DFT-r2SCAN predicts that Eu2AsH2 [P-3m1] has a cell volume V of 101.8 Å³ and a number of atoms in the cell of 5. BEEF-vdW predicts that Ni2AgAl4 [R3m] has a conventional cell volume (hexagonal axes, Z = 3) of 308.2 Å³.